crystal & space group & theory & result \\
\hline
ordered Cs0.5Rb0.5Te & Pmc21 & r2SCAN+rVV10 & unit-cell volume 331.5 Å³; number of atoms in the cell 8; volume per atom 41.44 Å³ \\
La2AgAl7 & P4mm & LDA & unit-cell volume (10 atoms) 201.8 Å³ \\
ordered PbTe0.5S0.5 & P4/mmm & PBEsol & unit-cell volume 119.8 Å³; number of atoms in the cell 4 \\
SnSiC2 & P3m1 & PBE & unit-cell volume 107.0 Å³; number of formula units Z 2 \\
Ge2TeS2 & Cc & PET-MAD-S 1.6 (machine-learned potential) & unit-cell volume 710.6 Å³; number of atoms in the cell 20 \\
BaPdSbF & P4/nmm & r2SCAN+rVV10 & unit-cell volume (8 atoms) 184.6 Å³ \\
MoOBr2I2 & C2/m & rVV10 & unit-cell volume 338.0 Å³; number of formula units Z 2; volume per atom 28.16 Å³ \\
Hf2Be3 & Cmcm & r2SCAN & unit-cell volume 280.2 Å³; number of formula units Z 4 \\
V2CS & R-3m & SevenNet-l3i5 (machine-learned potential) & unit-cell volume (hexagonal axes) 134.9 Å³; number of formula units Z 3; volume per atom 11.24 Å³ \\
Mg2C2O3Te3 & C2 & PBE & unit-cell volume 486.2 Å³; number of formula units Z 2 \\
rock-salt tin antimonide & - & AM05 & unit-cell volume 229.2 Å³; number of atoms in the cell 8; volume per atom 28.65 Å³ \\
β-tin monoselenide & - & r2SCAN+rVV10 & unit-cell volume 211.5 Å³; number of formula units Z 4 \\